First-principles data

1. lanthanum platinum indium germanide La2Pt2InGe3 in No. 71: PBEsol volume of the conventional unit cell 675.8 Å³, number of atoms in the cell 32
2. A15 Nb3Pt in No. 223: PET-OMat-S (machine-learned potential) volume of the conventional unit cell 140.6 Å³, number of formula units Z 2, volume per atom 17.58 Å³
3. RhPt5 in P2/m: PET-OMAD-S (machine-learned potential) volume of the conventional unit cell (Z = 1) 88.42 Å³
4. intermetallic Sc4TiNi5 in No. 65: r2SCAN volume of the conventional unit cell 303.2 Å³, number of atoms in the cell 20
5. intermetallic CoCu2 in No. 225: PBE volume of the conventional unit cell (Z = 4) 169.5 Å³
6. intermetallic Zr4Ni5Ag3Sn4 in No. 215: PBEsol volume of the conventional unit cell (Z = 1) 265.6 Å³
7. rubidium ruthenium oxide Rb3Ru2O6 in No. 146: r2SCAN volume of the conventional unit cell (hexagonal axes) 1148 Å³, number of atoms in the cell 66
8. SrLa in P-3m1: PET-OMAD-S (machine-learned potential) volume of the conventional unit cell 167.3 Å³, number of atoms in the cell 4
9. full-Heusler VFe2Al: PET-OMat-S (machine-learned potential) volume of the conventional unit cell 185.4 Å³, number of atoms in the cell 16, volume per atom 11.59 Å³
10. cobalt telluride CoTe5 in No. 10: HISS (remark: doubtful: it relaxed to a cell whose proportions differ from the given one's by over 8%) volume of the conventional unit cell (Z = 1) 176.9 Å³
11. InAlBP3 in No. 44: r2SCAN volume of the conventional unit cell (Z = 2) 226.4 Å³, volume per atom 18.87 Å³
12. intermetallic LaGaSn in No. 191: SevenNet-0 (machine-learned potential) volume of the conventional unit cell 162.7 Å³, number of formula units Z 2
13. gold antimonide AuSb4 in No. 15: PBEsol volume of the conventional unit cell (Z = 4) 529.2 Å³, volume per atom 26.46 Å³
14. Pb7S3Se4 in No. 160: PBEsol volume of the conventional unit cell (hexagonal axes) 1143 Å³, number of formula units Z 3
15. YAM in No. 14: r2SCAN volume of the conventional unit cell 808.8 Å³, number of formula units Z 4
16. intermetallic Ti5Mo4Ru in No. 123: MACE-MPA-0 (machine-learned potential) volume of the conventional unit cell (Z = 1) 156.5 Å³